DFT results

Crystal  Space group  Theory  Real part of the dielectric function at 633 nm  Imaginary part of the relative permittivity at 633 nm
Zr3Y  Pmmn  r2SCAN  -2.2  28
Pt2Te3  R-3m  r2SCAN+rVV10  -9.3  30
PtPd3Sr2As4  P-4m2  r2SCAN  -6.1  8.8
MnCrWNb  F-43m  r2SCAN  -0.96  43
Ta3Ti3Ge4  Amm2  r2SCAN  2.4  19
InZnYLa  F-43m  r2SCAN  0.28  24
Ni2ThB2C  I4/mmm  r2SCAN  2.3  22
Ba6ON2F3  C2/m  r2SCAN  3.5  0.78
HfPd14Al  P4/mmm  r2SCAN  -7.5  21
Sr3In9Ga2  Immm  r2SCAN  -8.1  25
SrAuZn2Si  I4mm  r2SCAN  7.7  19
Pt5BaSi2  Immm  r2SCAN  -2.8  19
D024 Pd3Ti  P63/mmc  r2SCAN  6.3  57
AlZnMg6  P-6m2  r2SCAN  -34  18
In2Pt3Sr  P6/mmm  r2SCAN  -9.0  13
Os2BaP2  I4/mmm  r2SCAN  1.2  13
SnCuNiY  F-43m  r2SCAN  -5.3  22
Zn6Mg3Sr2  Cmmm  r2SCAN  -15  10
Al2GaBa2  C2/m  r2SCAN  2.4  13
Sc2Po3  C2/m  r2SCAN+rVV10  8.5  18
Sc4Ge3  I-43d  r2SCAN  4.8  18
BiNi2Sc2  P4/mbm  r2SCAN  1.7  23
Ga2Rh4Ca3  C2/m  r2SCAN  -2.0  16
Au2CuSr2  C2/m  r2SCAN  -6.1  11
YThAl6  P-6m2  r2SCAN  -3.6  39
AgCa2Ge2  P4/mbm  r2SCAN  0.11  14
Ga4Ir3RhY2  P-4m2  r2SCAN  -2.2  21
Y2PdGe3  P6/mmm  r2SCAN  9.3  24
Al5Sr5Si  P-6m2  r2SCAN  1.0  21
Al6Tc  Cmcm  r2SCAN  13  31
Mn5Sb  Cmmm  r2SCAN  3.0  17
Cu9Mg3La2  C222  r2SCAN  -7.5  15